Simulation summary

* magnesium manganese sulfide (Mg5MnS6) (C2/m): PBEsol magnetic moment per atom 0.42 μ_B/atom
* lithium nickel carbide (Li2Ni2C) (P4/mmm): r²SCAN+rVV10 magnetic moment per atom 0.16 μ_B/atom
* silver nickel fluoride (Ag4Ni2F9) (C2/c): r²SCAN+U magnetic moment per atom 0.20 μ_B/atom
* LaY14Zr intermetallic (P4/mmm): r2SCAN magnetic moment per atom 0.00 μ_B/atom
* Al15 As1 Hf7 Mg1 O40 (Pm): r²SCAN0 magnetic moment per atom 0.00 μ_B/atom
* Hf2VRu (P4/mmm): rSCAN (remark: not the ground state) magnetic moment per atom 0.70 μ_B/atom
* hexagonal Mn3Ge: PBEsol (remark: in its own antiferromagnetic order) magnetic moment per atom 0.00 μ_B/atom [lab value: Mn3Ge (D0_22, I4/mmm): saturation moment per atom 0.23 μB (298 K, composition Mn3.4Ge)]
* barium scandium antimonide (Ba3ScSb3) (P21/c): r²SCAN+rVV10 magnetic moment per atom 0.00 μ_B/atom
* cerium nickel silicide (CeNi5Si2) (Immm): r2SCAN magnetic moment per atom 0.00 μ_B/atom
* Mg1 O6 Pt1 Te1 (P321): HSE06 magnetic moment per atom 0.00 μ_B/atom
* vacancy-ordered double perovskite Cs2CrI6 (Fm-3m): r²SCAN+U+rVV10 magnetic moment per atom 0.00 μ_B/atom
* CoRh2Al4 (P4/mmm): r2SCAN magnetic moment per atom 0.00 μ_B/atom